DFT results

Compound & Space group & Functional & Result \\
\hline
LiUNbO6 & P21/c & r²SCAN & cell volume V 489.2 Å³; number of formula units Z 4; volume per atom 13.59 Å³ \\
HoNiAl & P-62m & r²SCAN & cell volume V (9 atoms) 158.7 Å³; volume per atom 17.63 Å³ \\
Ti3MoCu2 & P-3m1 & r²SCAN & cell volume V (Z = 1) 88.54 Å³ \\
LuScRu2 & Fm-3m & r²SCAN & cell volume V (Z = 4) 276.3 Å³ \\
Mg2CdZnO4 & P3m1 & r²SCAN+D4 & cell volume V (8 atoms) 102.1 Å³; volume per atom 12.76 Å³ \\
BiAs5Se6Te3 & P3m1 & rev-vdW-DF2 & cell volume V (Z = 1) 382.4 Å³; volume per atom 25.50 Å³ \\
TeSeO6 & C2 & r²SCAN+D3(BJ) & cell volume V 199.4 Å³; number of atoms in the cell 16 \\
TaMn2 & P63/mmc & r²SCAN & cell volume V 171.0 Å³; number of atoms in the cell 12 \\
CaPt2 & P63/mmc & r²SCAN & cell volume V 224.8 Å³; number of atoms in the cell 12; volume per atom 18.74 Å³ \\
ScZrCoNiAs2 & R3m & r²SCAN & cell volume V (hexagonal axes) 292.5 Å³; number of formula units Z 3 \\
LaRuBe & P4/nmm & r²SCAN+rVV10 & cell volume V (Z = 2) 111.0 Å³; volume per atom 18.50 Å³ \\
MoTiCSi & R3m & r²SCAN & cell volume V (hexagonal axes, Z = 3) 156.6 Å³ \\
Zr9Re4Ni & P63/mmc & GGA-PBE & cell volume V (28 atoms) 555.8 Å³ \\
HgHfO3 & R-3c & HSE06 & cell volume V (hexagonal axes) 391.2 Å³; number of atoms in the cell 30 \\
Ag4Ga3Rh(SO4)8 & C2/m & r²SCANh & cell volume V 1183 Å³; number of atoms in the cell 96 \\
Sc5SiS4 & I4/m & PET-OMAD-S (machine-learned potential) & cell volume V (20 atoms) 353.1 Å³; volume per atom 17.65 Å³ \\
ScNbO4 & I-4m2 & SevenNet-l3i5 (machine-learned potential) & cell volume V 164.0 Å³; number of formula units Z 2; volume per atom 13.67 Å³ \\
MoOsIr2 & Cmcm & r²SCAN & cell volume V 229.4 Å³; number of atoms in the cell 16 \\
Ga4Al2PSb3As2 & P1 & PET-OMat-S (machine-learned potential) & cell volume V (Z = 1) 315.3 Å³ \\
Sc5O4 & P-3m1 & r²SCAN & cell volume V 112.3 Å³; number of atoms in the cell 9 \\
Ra2YCo3O7 & P2/m & r²SCAN+U & cell volume V 181.6 Å³; number of atoms in the cell 13 \\
In2Te2BrCl & Pm & optB86b-vdW & cell volume V 413.9 Å³; number of formula units Z 2 \\
Ce4PuN5 & I4/mmm & r²SCAN & cell volume V (20 atoms) 321.6 Å³; volume per atom 16.08 Å³ \\
Ga2Sn2S5 & Pna21 & PBE0 & cell volume V 879.5 Å³; number of atoms in the cell 36; volume per atom 24.43 Å³ \\
Rb2GeO3 & P-1 & r²SCAN+U & cell volume V 228.0 Å³; number of atoms in the cell 12 \\
B6P5As & Cm & GGA-PBEsol & cell volume V 285.2 Å³; number of formula units Z 2 \\
MnRh2Ga4 & P4/mmm & GGA-PBEsol & cell volume V 100.9 Å³; number of formula units Z 1; volume per atom 14.41 Å³ \\
Ti5Si3 & P63/mcm & HSEsol & cell volume V (16 atoms) 237.4 Å³ \\
SnPb5Te6 & P-31m & HSE06 & cell volume V 417.6 Å³; number of atoms in the cell 12; volume per atom 34.80 Å³ \\
Pt8GeSi7 & Pm & r²SCAN & cell volume V 244.2 Å³; number of formula units Z 1 \\
MoRu3Si2 & P4/mmm & HSE06 & cell volume V (6 atoms) 77.07 Å³ \\
Al4InNAs4 & Imm2 & r²SCAN+rVV10 & cell volume V 414.9 Å³; number of atoms in the cell 20; volume per atom 20.74 Å³ \\